Q: What does Boltzmann equation in PET-MAD, on a structure that the potential relaxed and DFT didn't give for LaSiTe3 (R-3) (temperature: 300)?
A: The relative coherence contribution to the lattice thermal conductivity at 300 K (BTE, machine-learned potential) is 7.05 %, the four-phonon scattering fraction for heat-carrying phonons at 300 K (BTE, MLIP) is 8.8 %, the phonon mean free path at which the normalized cumulative κ$_{L}$ reaches 0.5 (BTE with an MLFF, T = 300 K) is 24.2 nm, the lattice thermal conductivity κ$_{a}$ at 300 K (Boltzmann transport, ML potential) is 1.80 W/(m K), the b-axis lattice thermal conductivity at 300 K (machine-learned interatomic potential, phonon BTE) is 1.80 W/(m K) and the lattice thermal conductivity along the c axis at 300 K (BTE, MLIP) is 0.39 W/(m K).

Task: estimate the Boltzmann equation in PET-MAD, on a structure that the potential relaxed and DFT didn't result for Rb2Na2InAl3Bi4Sb12 (Pm) (temperature: 300).
Answer: relative coherence contribution to the lattice thermal conductivity at 300 K (BTE, machine-learned potential) 20.93 %, four-phonon scattering fraction for heat-carrying phonons at 300 K (BTE, MLIP) 20.9 %, phonon mean free path at which the normalized cumulative κ$_{L}$ reaches 0.5 (BTE with an MLFF, T = 300 K) 6.7 nm, lattice thermal conductivity κ$_{a}$ at 300 K (Boltzmann transport, ML potential) 0.24 W/(m K), b-axis lattice thermal conductivity at 300 K (machine-learned interatomic potential, phonon BTE) 0.92 W/(m K) and lattice thermal conductivity along the c axis at 300 K (BTE, MLIP) 0.24 W/(m K)